compound	space group	case	method	remark	result
NbMoC$_2$	P$\bar{6}$m2	-	r2SCAN	-	bulk modulus 317 GPa
Er$_2$Cu$_2$O$_5$	Pna2$_1$	-	r2SCAN+U	-	net moment without 4f moments 0.00 μB per formula unit
non-crystalline Ge$_{26}$Se$_{69}$Sn$_5$	-	-	r2SCAN+rVV10	a learned potential made the glass	harmonic heat capacity (100 K) 0.213 J/(g K); harmonic heat capacity (150 K) 0.256 J/(g K); harmonic heat capacity (200 K) 0.278 J/(g K); harmonic heat capacity (250 K) 0.290 J/(g K); harmonic heat capacity (300 K) 0.297 J/(g K); harmonic heat capacity (400 K) 0.304 J/(g K)
NiCuZn2	Pmmn	-	r2SCAN	-	volume 12 Å³/atom
orthorhombic lithium copper vanadate	-	-	r2SCAN	-	shear modulus 52.2 GPa; Young's modulus 134 GPa; Poisson ratio 0.28; density 4.34 g/cm³; hydrostatic bulk modulus 91.1 GPa; universal anisotropy index 1.1
LaInSi$_2$	P$\bar{3}$m1	-4.5% biaxial strain in (11$\bar{2}$0), no Poisson relaxation	r2SCAN	without LO-TO splitting	top optical phonon 354 cm-1
Ti$_3$H$_2$(011) slab	Immm	-	r2SCAN	-	surface energy 1.9 J/m2
SiH/WS$_2$ heterobilayer	-	-	r2SCAN+rVV10 with HSE06 band edges	this method failed a lab check: barrier for holes	hole barrier from the lower sheet into the upper -0.307 eV
Ca$_2$HfO$_4$(110) slab	Pbca	-	r2SCAN	-	surface energy 1.3 J/m2
AgNbS$_3$	P$\bar{1}$	-	r2SCAN+rVV10	-	electron mass within layers 0.32 m_e; electron density of states mass 0.92 m_e; effective density of conduction states at 300 K 2.2e+19 per cm³; distance to the next conduction band 0.30 eV; hole mass 0.43 m_e; hole mass within layers 0.31 m_e
C$_{12}$H$_8$O$_{14}$Sr$_2$	P$\bar{1}$	n-type conduction	HSE06 with spin–orbit coupling	The electrons are so heavy that they may hop rather than move in bands, which the calculation assumes	highest power factor over relaxation time (300 K) 5.7 ×10¹⁰ W/(m K² s); highest power factor over relaxation time (600 K) 4.1 ×10¹⁰ W/(m K² s); highest power factor over relaxation time (900 K) 2.9 ×10¹⁰ W/(m K² s)
InGa2Al3Sb6	P3m1	+2% biaxial strain in the (11-20) plane	LDA	-	volume 30 Å³/atom
La3Cu2Zn9	Immm	-	r2SCAN	-	plasma frequency 2.89 eV; rms Fermi velocity 3.46 ×10⁵ m/s; resistivity times mean free path 22.2 ×10⁻¹⁶ Ω m²; lowest plasma frequency 2.55 eV; highest plasma frequency 3.41 eV; resistivity times mean free path along best axis 17.0 ×10⁻¹⁶ Ω m²
BaZn$_2$	C2/m	-	r2SCAN	-	wavelength (dip in reflectance) 500 nm; reflectance (dip in reflectance) 46 %
Hf$_2$Ti$_4$Al$_3$C$_3$	C2/c	-	r2SCAN	metallic, and in good metals electrons carry most of the heat	bulk over shear modulus 1.26; longitudinal sound speed 6.76 km/s; transverse sound speed 4.20 km/s; mean sound speed 4.63 km/s; Debye temperature 565 K; minimum lattice thermal conductivity 1.4 W/(m K)
ScP deposited on α-Ga$_2$O$_3$ (0001)	-	-	r2SCAN with HSE06 band edges	this method failed its lab check	electron barrier 0.13 eV; hole barrier 4.49 eV